Calculated properties

Task: estimate the rigid-ion Morse (force field) result for MgNi$_2$O$_3$ [Immm] (remark: not the ground state).
Answer: volume of the conventional unit cell 111.6 Å³ and number of formula units Z 2

Task: estimate the PBEsol result for SrHfBi$_2$Sb$_4$ [P4/mmm].
Answer: conventional cell volume 217.3 Å³ and number of atoms in the cell 8

Task: estimate the PBEsol result for L12 Pt3Fe [Pm-3m] (remark: not the ground state).
Answer: conventional cell volume 57.44 Å³, number of formula units Z 1 and volume per atom 14.36 Å³

Task: estimate the SevenNet-0+D3(BJ) (machine-learned potential) result for orthorhombic SiS$_2$.
Answer: volume of the conventional unit cell (12 atoms) 284.2 Å³